Compound  Symmetry  Method  Magnetic moment [μB/atom]
CoK2Br6  No. 166  r2SCAN+U+rVV10  0.11